Within MACE-MPA-0 (machine-learned potential), Zn2Mg2S3Te (space group Amm2) is found to have a cell volume of 385.1 Å³ and a number of formula units Z of 2.
Within SCAN, YMg2CSb (space group P4/mmm) is found to have a volume of the unit cell of 97.14 Å³ and a number of formula units Z of 1.
PdC4N2H6Br2 (space group P21/c) was studied in r2SCAN+rVV10, where its volume of the conventional unit cell (Z = 2) equals 427.8 Å³.
HgAuPd2 (space group Fm-3m) was studied in r²SCAN, where its volume of the conventional unit cell equals 271.6 Å³, its number of formula units Z equals 4 and its volume per atom equals 16.97 Å³.
Within PET-OMat-S (machine-learned potential), In2MgSiN4 (space group I-42m) is found to have a volume of the conventional unit cell (16 atoms) of 212.9 Å³.
Ga3Cu2NiZr2Sc (space group Amm2) was studied in r²SCAN, where its cell volume (Z = 2) equals 286.9 Å³.
Within r2SCAN+rVV10, BaCu2ZrSe4 (space group C2/m) is found to have a cell volume of 374.2 Å³ and a number of atoms in the cell of 16.
Hg2SbI2 (space group P-1) was studied in LDA, where its unit cell volume equals 330.9 Å³, its number of atoms in the cell equals 10 and its volume per atom equals 33.09 Å³.
Within PBE, HfNbO4 (space group Pmmn) is found to have a cell volume V (12 atoms) of 133.3 Å³.
Within PBEsol, CoTaSi (space group F-43m) is found to have a volume of the conventional unit cell of 173.3 Å³ and a number of formula units Z of 4.
Ga6ScY5La3 (space group F222) was studied in MACE-MPA-0 (machine-learned potential), where its cell volume V (Z = 4) equals 1641 Å³.
HfZrTi2O8 (space group Pmm2) was studied in PBEsol, where its cell volume equals 123.8 Å³, its number of atoms in the cell equals 12 and its volume per atom equals 10.32 Å³.
Within r²SCAN, In3NbTi4 (space group I4/mmm) is found to have a unit-cell volume of 295.0 Å³, a number of atoms in the cell of 16 and a volume per atom of 18.44 Å³.
Within LDA, CaGe (space group Cmcm) is found to have a unit cell volume of 184.4 Å³ and a number of atoms in the cell of 8.
Y4SeTe2 (space group R-3m) was studied in MACE-MPA-0 (machine-learned potential), where its cell volume (hexagonal axes) equals 608.3 Å³ and its number of formula units Z equals 3.
Al3B2N4P (space group Imm2) was studied in r²SCAN, where its volume of the unit cell (20 atoms) equals 193.5 Å³ and its volume per atom equals 9.677 Å³.
Within PBEsol, HfN (space group Immm) is found to have a unit cell volume (4 atoms) of 45.26 Å³ and a volume per atom of 11.31 Å³.
InCdBa2 (space group Immm) was studied in PET-MAD-S 1.6 (machine-learned potential), where its unit cell volume equals 306.1 Å³, its number of atoms in the cell equals 8 and its volume per atom equals 38.26 Å³.
Within PBE, PbSr (space group Cmcm) is found to have a volume of the conventional unit cell of 299.6 Å³ and a number of atoms in the cell of 8.
Within HSE06, Rh2Ta (space group P21/m) is found to have a volume of the conventional unit cell of 89.21 Å³ and a number of formula units Z of 2.
Ge2SiN4 (space group I-42d) was studied in PBE, where its unit cell volume equals 311.6 Å³, its number of formula units Z equals 4 and its volume per atom equals 11.13 Å³.
Fe5Hf (space group P2/m) was studied in HSE06, where its unit cell volume (Z = 1) equals 85.20 Å³.
pyrite-type SiAs2 (space group Pa-3) was studied in revPBE, where its cell volume V equals 230.6 Å³, its number of atoms in the cell equals 12 and its volume per atom equals 19.22 Å³.
Within r²SCAN, BiB3O6 (space group R3) is found to have a unit cell volume (hexagonal axes) of 256.8 Å³ and a number of formula units Z of 3.